First-principles data

1. Ta3In (Cmmm): PET-OMat-S (machine-learned potential) cell volume V (Z = 2) 153.8 Å³, volume per atom 19.23 Å³
2. Na2YBiSe4 (P2/m): r²SCAN+SOC cell volume V 210.8 Å³, number of atoms in the cell 8
3. spinel CuRh2S4: LAK cell volume V 994.0 Å³, number of atoms in the cell 56
4. ZrSi3S8 (P2/m, monoclinic): r²SCAN+D3(BJ) cell volume V 231.3 Å³, number of formula units Z 1
5. BaGe2Te3 (P-3m1, trigonal): r²SCAN cell volume V (12 atoms) 384.7 Å³
6. Zr3Cu4Si4 (Immm, orthorhombic): r²SCAN cell volume V 326.9 Å³, number of formula units Z 2, volume per atom 14.86 Å³
7. LuWO4 (P2/c, monoclinic): r²SCAN cell volume V 141.5 Å³, number of atoms in the cell 12
8. Sr11MgV24O72 (Pm, monoclinic): r²SCAN cell volume V 1336 Å³, number of atoms in the cell 108